monoclinic NiCuSn₂ (No. 11) by r2SCAN => unit cell volume (Z = 2) 136.5 Å³, volume per atom 17.06 Å³
orthorhombic RbInTeSe (No. 44) by r²SCAN+rVV10 => unit cell volume 270.6 Å³, number of atoms in the cell 8
tetragonal YRh₂Al₂ (No. 129) by r2SCAN => unit cell volume 177.0 Å³, number of formula units Z 2
triclinic Hg₄Zn₄Se₃S₅ (No. 1) by PBEsol => unit cell volume 371.4 Å³, number of formula units Z 1, volume per atom 23.21 Å³